Computed values

PBE+D3(BJ) predicts that WMoS₄ [P6̄m2] has a cell volume of 104.0 Å³, a number of formula units Z of 1 and a volume per atom of 17.34 Å³.
r2SCAN meta-GGA predicts that AlGa₂Tl₂As₅ [R3m] has a cell volume (hexagonal axes) of 772.7 Å³ and a number of formula units Z of 3.
PET-OMAD-S (machine-learned potential) predicts that Pd₆Ge₂Si [P6̄] has a cell volume of 130.4 Å³, a number of atoms in the cell of 9 and a volume per atom of 14.49 Å³.
revPBE predicts that wurtzite AlAs [P63mc] has a cell volume of 95.55 Å³, a number of formula units Z of 2 and a volume per atom of 23.89 Å³.